monoclinic NaTaTe2 (P2_1/m) by r²SCAN+rVV10 → incompressibility 52 GPa
Bi2FeCrO6 (R3) by r²SCAN+U → incompressibility 125 GPa
tetragonal MgTaPd6 (P4/mmm) by r2SCAN meta-GGA → incompressibility 180 GPa
NaLiMn2As2 (P4/nmm) by r2SCAN meta-GGA → incompressibility 41 GPa
monoclinic NiIrGa (C2/m) by r2SCAN meta-GGA → incompressibility 229 GPa
orthorhombic VWCr3 (Cmcm) by r2SCAN meta-GGA → incompressibility 165 GPa
protoenstatite (magnesium metasilicate) by r2SCAN meta-GGA → incompressibility 117 GPa; vs expt.: bulk modulus 112 GPa (protoenstatite, 298 K, adiabatic)
rhombohedral Sr4RuO6 (R-3c) by r2SCAN meta-GGA → incompressibility 106 GPa
rhombohedral Sc5C (R-3m) by r2SCAN meta-GGA → incompressibility 68 GPa
orthorhombic GaAl5Sb6 (Pmm2) by r2SCAN meta-GGA → incompressibility 56 GPa
orthorhombic LiV2N3 (Cmcm) by DFT (PBEsol) → incompressibility 156 GPa
PdCrO2 (R-3m) by r²SCAN+D3, Reuss's bound, as under hydrostatic pressure → incompressibility 181 GPa